Calculated properties

Ta3VW6 in P21/m by r2SCAN meta-GGA => states at the Fermi level per eV per atom of its element (Ta 5d) 0.33, states at the Fermi level per eV per atom of its element (V 3d) 0.54, states at the Fermi level per eV per atom of its element (W 5d) 0.41
Pd2Ca4Sr in #11 by r2SCAN meta-GGA => states at the Fermi level per eV per atom of its element (Sr 4d) 0.50, states at the Fermi level per eV per atom of its element (Ca 3d) 0.36, states at the Fermi level per eV per atom of its element (Pd 4d) 0.073
AgNi3O in #221 by r2SCAN meta-GGA => states at the Fermi level per eV per atom of its element (Ni 3d) 0.70, states at the Fermi level per eV per atom of its element (Ag 4d) 0.039, states at the Fermi level per eV per atom of its element (O 2p) 0.12
clathrate-II Na2CsSi17 by r2SCAN meta-GGA => states at the Fermi level per eV per atom of its element (Si 3p) 0.20
Zn2RuLa4 in #12 by r2SCAN meta-GGA => states at the Fermi level per eV per atom of its element (La 5d) 1.21, states at the Fermi level per eV per atom of its element (La 4f) 0.12, states at the Fermi level per eV per atom of its element (Ru 4d) 0.32, states at the Fermi level per eV per atom of its element (Zn 3d) 0.015
In5PdHf in #123 by r2SCAN meta-GGA => states at the Fermi level per eV per atom of its element (Hf 5d) 0.71, states at the Fermi level per eV per atom of its element (Pd 4d) 0.16, states at the Fermi level per eV per atom of its element (In 5s) 0.086, states at the Fermi level per eV per atom of its element (In 5p) 0.19
Hf3Pd4Ge2Si2 in Immm by r2SCAN meta-GGA => states at the Fermi level per eV per atom of its element (Hf 5d) 0.25, states at the Fermi level per eV per atom of its element (Pd 4d) 0.15, states at the Fermi level per eV per atom of its element (Ge 4s) 0.005, states at the Fermi level per eV per atom of its element (Ge 4p) 0.057, states at the Fermi level per eV per atom of its element (Si 3p) 0.23
WPt4Cu in C2/m by r2SCAN meta-GGA => states at the Fermi level per eV per atom of its element (W 5d) 0.82, states at the Fermi level per eV per atom of its element (Pt 5d) 0.41, states at the Fermi level per eV per atom of its element (Cu 3d) 0.18
Co3HfB in #221 by r2SCAN meta-GGA => states at the Fermi level per eV per atom of its element (Hf 5d) 0.037, states at the Fermi level per eV per atom of its element (Co 3d) 0.38, states at the Fermi level per eV per atom of its element (B 2p) 0.042
VSc2C3 in #55 by r2SCAN meta-GGA => states at the Fermi level per eV per atom of its element (Sc 3d) 0.49, states at the Fermi level per eV per atom of its element (V 3d) 1.00, states at the Fermi level per eV per atom of its element (C 2p) 0.11
Sc5TiRu6 in Immm by r2SCAN meta-GGA => states at the Fermi level per eV per atom of its element (Sc 3d) 0.42, states at the Fermi level per eV per atom of its element (Ti 3d) 0.58, states at the Fermi level per eV per atom of its element (Ru 4d) 0.58
Pt3Pd3Mn2 in #47 by r2SCAN meta-GGA => states at the Fermi level per eV per atom of its element (Mn 3d) 0.24, states at the Fermi level per eV per atom of its element (Pd 4d) 0.90, states at the Fermi level per eV per atom of its element (Pt 5d) 0.94